DFT results

| Formula | Space group | Method | Remark | Result |
|---|---|---|---|---|
| In3PAs2 | Cm | PET-OMat-S (machine-learned potential) | - | unit-cell volume (Z = 2) 342.9 Å³ |
| Pb6Ge5Sn | P3m1 | MACE-MPA-0 (machine-learned potential) | doubtful: it relaxed to a cell whose proportions differ from the given one's by over 8% | cell volume 360.2 Å³; number of atoms in the cell 12 |
| ScPmSiO5 | P-1 | r2SCAN+rVV10 | - | cell volume V (32 atoms) 390.4 Å³ |
| SiGe | I212121 | MACE-MPA-0 (machine-learned potential) | - | cell volume (16 atoms) 347.4 Å³; volume per atom 21.71 Å³ |